Computed values

At the rev-vdW-DF2 level, ScBN$_2$ [Pmmn, #59] shows a volume of the unit cell (8 atoms) of 76.72 Å³.

According to MACE-MPA-0 (machine-learned potential), silver indium selenide [R$\bar{3}$m, #166] has a volume of the unit cell (hexagonal axes) of 276.7 Å³ and a number of atoms in the cell of 12.

At the DFT-PBEsol level, MgSnSb$_2$ [R3m, #160] shows a volume of the unit cell (hexagonal axes, 12 atoms) of 411.7 Å³.

At the DFT-r2SCAN level, Au$_3$Cu$_3$Ga [P6$_3$/m, #176] shows a volume of the unit cell of 206.3 Å³ and a number of atoms in the cell of 14.

At the DFT-PBEsol level, Ag$_4$CdSn [Amm2, #38] shows a volume of the unit cell (12 atoms) of 218.6 Å³.

According to PET-OMat-S (machine-learned potential), AlZr$_3$ [P$\bar{6}$m2, #187] has a volume of the unit cell (Z = 1) of 87.41 Å³.

At the PET-OMat-S (machine-learned potential) level, InBN$_2$ [P3m1, #156] shows a volume of the unit cell (4 atoms) of 43.07 Å³.

According to EAM (force field), Fe4PtNi [P6/mmm] has a volume of the unit cell of 68.52 Å³ and a number of atoms in the cell of 6.